Calculated properties

Task: estimate the PET-OMAD-S (machine-learned potential) result for V5Cu (space group Cmmm).
Answer: cell volume (Z = 2) 152.1 Å³

Task: estimate the r2SCAN+U result for Sr2CoTi2O7 (space group C2/c).
Answer: cell volume (48 atoms) 641.8 Å³

Task: estimate the r2SCAN result for RhAu2In2Bi2 (space group C2/m).
Answer: cell volume (Z = 2) 335.0 Å³ and volume per atom 23.93 Å³

Q: What does r2SCAN+U give for CaMn2O8 (space group P-3m1)?
A: The cell volume (11 atoms) is 163.7 Å³.